formula  symmetry  theory  remark  result
RbKZrCl6  I-4  SCAN+rVV10  -  volume of the unit cell 498.2 Å³; number of formula units Z 2; volume per atom 27.68 Å³
K3InSn  Cmc21  r2SCAN+rVV10  -  unit cell volume 1669 Å³; number of atoms in the cell 40
CsCoO2  P4/nmm  HSE  not the ground state  volume of the conventional unit cell (8 atoms) 145.5 Å³
chalcopyrite copper gallium telluride  -  HSE06+D3  -  unit cell volume (Z = 4) 419.8 Å³
ZnTaN2  R-3m  r²SCAN  -  cell volume V (hexagonal axes) 3000 Å³; number of atoms in the cell 240
Ni37MnO38  R-3  r2SCAN+U  -  cell volume (hexagonal axes, Z = 3) 2095 Å³
YPdRhGe2  I-4m2  PET-OMat-S (machine-learned potential)  -  cell volume V (Z = 2) 180.6 Å³
Sc2TcAu  P4/mmm  r²SCAN  -  unit cell volume (Z = 1) 71.68 Å³
rock-salt YbS  Fm-3m  RPBE  -  unit-cell volume 182.6 Å³; number of atoms in the cell 8
Fe4RuRh3  P4/mmm  r²SCAN  -  volume of the unit cell 107.7 Å³; number of atoms in the cell 8
Cu2Pd3O8  Imm2  r²SCAN  -  unit-cell volume 295.5 Å³; number of formula units Z 2; volume per atom 11.36 Å³
alpha-zinc silicate  -  GGA-PBE  -  unit cell volume (hexagonal axes) 1624 Å³; number of atoms in the cell 126
tetragonal TiIr  -  r²SCAN  -  unit cell volume (2 atoms) 29.74 Å³
ZnAl2SiN4  Pmc21  r²SCAN  -  cell volume V 330.6 Å³; number of formula units Z 4; volume per atom 10.33 Å³
ZrVCu2Pb4  P4mm  r²SCAN  -  unit cell volume 170.9 Å³; number of formula units Z 1
half-Heusler ScNiSb  F-43m  GGA-PBE  -  conventional cell volume (Z = 4) 229.3 Å³
HfH2S2  C2/m  rev-vdW-DF2  -  unit cell volume 197.5 Å³; number of formula units Z 2; volume per atom 19.75 Å³
Ti2Be2Al  Cmmm  r²SCAN  -  conventional cell volume (10 atoms) 131.3 Å³
Be2InN2Cl  P-6m2  SevenNet-l3i5+D3(BJ) (machine-learned potential)  -  unit cell volume 65.24 Å³; number of formula units Z 1; volume per atom 10.87 Å³
AlO(NO3)  P2/c  r2SCAN+rVV10  -  conventional cell volume 251.5 Å³; number of formula units Z 4
In3AlAs4  R3m  GGA-PBEsol  -  volume of the conventional unit cell (hexagonal axes) 654.8 Å³; number of atoms in the cell 24; volume per atom 27.28 Å³
YScTa2O8  C2  MACE-MPA-0 (machine-learned potential)  -  unit cell volume 288.0 Å³; number of formula units Z 2; volume per atom 12.00 Å³
Ag7Al  Fmmm  HSE  -  unit cell volume 555.0 Å³; number of atoms in the cell 32
Cs2CoAl2O5  R-3m  r2SCAN+U  -  unit cell volume (hexagonal axes) 682.2 Å³; number of formula units Z 3; volume per atom 22.74 Å³
Cu2ZnTiS4  I-4  r2SCAN+D3(BJ)  -  unit-cell volume (Z = 2) 296.2 Å³
TiNb6Be  Pm-3  r²SCAN  -  cell volume V (Z = 1) 136.5 Å³
CSb7  C2/m  r2SCAN+rVV10  -  unit-cell volume 1797 Å³; number of atoms in the cell 64
LiBiS3  R-3c  SevenNet-l3i5 (machine-learned potential)  doubtful: it relaxed to a cell whose proportions differ from the given one's by over 8%  unit-cell volume (hexagonal axes, 30 atoms) 678.0 Å³
Pd2PtB  C2221  r²SCAN  -  volume of the unit cell (16 atoms) 214.6 Å³
CdZnSSe  Cm  LDA  -  volume of the unit cell (24 atoms) 551.6 Å³
PtCu2Zn  P4/mmm  r²SCAN  -  unit cell volume 51.48 Å³; number of formula units Z 1; volume per atom 12.87 Å³
La2ScRh4As3  P-4m2  r²SCAN  -  unit cell volume 189.4 Å³; number of formula units Z 1; volume per atom 18.94 Å³